Simulation summary

formula; space group; theory; result
monoclinic LaCuSTe; P2₁/c; r2SCAN meta-GGA; "unit cell volume 380.0 Å³; number of atoms in the cell 16; volume per atom 23.75 Å³"
SbPSSe2; Cm; DFT-LDA; unit cell volume (20 atoms) 454.2 Å³
Ca7SeCl12; R-3; r2SCAN+rVV10; "unit-cell volume (hexagonal axes) 1740 Å³; number of atoms in the cell 60"
cubic NiPt; Pm3̄m; SCAN; "unit cell volume 25.15 Å³; number of formula units Z 1"